First-principles data

Mg$_{3}$ZnO$_{4}$ in I4/mmm
functional: PBEsol
mean atomic volume: 9.4 Å³/atom